Computed values

CsSbH₂Cl₈ (P1̄, triclinic), recoil-free γ-ray resonance absorption by antimony-121 by r2SCAN+rVV10 -> isomer shift at Sb nuclei (InSb standard) 4.72 mm/s, Sb quadrupole coupling constant 1.32 mm/s, EFG tensor eigenvalue Vzz for Sb 3.01 ×10²¹ V/m², electric field gradient asymmetry η at the antimony nucleus 0.97
InNaTe₂ (I4/mcm, tetragonal), at the r2SCAN+rVV10 geometry by r2SCAN0 -> calculated direct gap Eg^dir 2.39 eV
UTlCl₆ (C2/m, monoclinic) by r2SCAN+rVV10 -> energy above the convex hull 0.0 meV atom⁻¹, cohesive energy (E_coh) 3.87 eV/atom, calculated density 4.58 g/cc, DFT+SOC formation energy -1.828 eV/atom
Sn₂InAu (P4/mmm, tetragonal) by PBEsol -> ρ0λ along c 10.72 10⁻¹⁶ Ω m², isotropic Poisson ratio (VRH) 0.414, isotropic aggregate VP 2.717 km/s, polycrystalline transverse sound velocity 1.042 km/s, Debye temperature from elastic wave velocities 122.5 K
Ta5Sb4 (I4/m), (001) surface, 7.0 Å film by PBEsol -> DOS near EF (about ±0.2 eV) 0.837 states/eV per atom
CuVF6 (P-1) by HSE06 -> optical permittivity ε_opt 2.62, optical refractive index 1.62, birefringence Δn 0.052, sub-bandgap reflectance 0.056, electronic contribution to the polarizability 8.11 Å³ per formula unit
Ac2CdRuO6 (P21/c) by r2SCAN -> Cd 4d PDOS per atom integrated over occupied states 9.9, centre of gravity of the occupied Cd 4d states with respect to the top of the valence band -8.55 eV, Ac 6d PDOS per atom integrated over occupied states 1.1, centre of gravity of the occupied Ac 6d states with respect to the top of the valence band -4.46 eV, Ac 5f PDOS per atom integrated over occupied states 0.4, centre of gravity of the occupied Ac 5f states with respect to the top of the valence band -4.00 eV
BaCl₂O₆ (Fdd2, orthorhombic) by r2SCAN (remark: signs depend on the cell's orientation) -> piezoelectric stress coefficient e15 -0.24 C/m2, piezoelectric stress coefficient e24 0.02 C/m2, piezoelectric stress coefficient e31 0.14 C/m2, piezoelectric stress coefficient e32 -0.08 C/m2, piezoelectric stress coefficient e33 -0.06 C/m2
Co₆Nb₇ (R3̄m, rhombohedral) by r2SCAN -> EFG tensor eigenvalue Vzz for Co 1.56 ×10²¹ V/m², electric field gradient asymmetry η at the cobalt nucleus 0.50, Co quadrupolar coupling magnitude 15.8 MHz, Co NQR frequency ν_NQR (highest line) 3.31 MHz
Ti₃YBa₂O₈ (P4/mmm, tetragonal) by r2SCAN+U -> plasma frequency 1.88 eV, rms electron group velocity at EF 2.84 ×10⁵ m/s, figure of merit ρ0λ 41.9 ×10⁻¹⁶ Ω m², ħω_p,min 0.56 eV, maximum plasma frequency 2.27 eV, electrical resistivity times electron mean free path (ρ·λ) for transport along the best axis 29.4 ×10⁻¹⁶ Ω m²
Pt₈NiV₂ (Immm, orthorhombic) by r2SCAN -> atomic volume 14.9 Å3/atom
Te4O9 (R-3), (0001) surface, ending in 3 O over 3 Te, 3 O and 3 O by r2SCAN+rVV10 -> outward relaxation of surface O atoms relative to the slab center 0.05 Å
HSbS₂ (C2/m, monoclinic) by BEEF-vdW -> electron effective mass m* 0.48 m₀
SnBi4S7 (P-3m1) by LDA -> bulk modulus B 50 GPa
LaMgGe2 (Pnma) by r2SCAN -> mean Bader effective charge QB of La 1.38 e, mean Bader effective charge QB of Mg 1.50 e, mean Bader effective charge QB of Ge -1.44 e
Fe(NH3)2C2O4 (C2/c) by r2SCAN+U+rVV10 -> N quadrupolar coupling magnitude 2.81 MHz, N NQR frequency ν_NQR (highest line) 2.18 MHz
Zn₂Cu₉Sr (I4₁/amd, tetragonal) by Meep, on r2SCAN -> polarization extinction ratio (PER) of the wire grid at 365 nm 21.0 dB, TM transmittance of the wire-grid polarizer at 365 nm 66 %
Ba₄As₂O (I4mm, tetragonal) by r2SCAN+rVV10 and r2SCAN (remark: signs depend on the cell's orientation) -> d15 32.1 pC/N, d31 -7.7 pC/N, d33 17.9 pC/N
W₁₀O₂₉ (P2/m, monoclinic) by r2SCAN -> shortest W–O distance 1.74 Å
AlFeTa₆ (Pm3̄, cubic) by r2SCAN -> atomic volume 16.9 Å3/atom
NaNb3O8 (Ibam), (011) surface, ending in O over O and 2 O by r2SCAN -> surface energy per unit area 0.91 J m⁻²
Ti₃Bi₄O₁₂ (I4/mmm, tetragonal) by r2SCAN shifted to the HSE06 gap -> long-wavelength limit of the optical refractive index n∞ 2.50, optical permittivity ε_opt 6.26, 589 nm refractive index 2.61, long-wavelength birefringence 0.067, Δn at 589 nm 0.082, Abbe number Vd 19; vs expt.: Ti3Bi4O12 (phase not stated): refractive index = 2.6725 (at 589 nm)
Sr2ScPt4Al3 (P-4m2) by r2SCAN -> EFG tensor eigenvalue Vzz for Sr 2.36 ×10²¹ V/m², electric field gradient asymmetry η at the strontium nucleus 0.37, Sr quadrupolar coupling magnitude 17.4 MHz, Sr NQR frequency ν_NQR (highest line) 2.86 MHz, EFG tensor eigenvalue Vzz for Sc 2.92 ×10²¹ V/m², electric field gradient asymmetry η at the scandium nucleus 0.00
C₂₆H₄₆O₄ (P1̄, triclinic) by r2SCAN+rVV10 -> energy above the convex hull 111 meV atom⁻¹, cohesive energy (E_coh) 4.42 eV/atom, calculated density 1.20 g/cc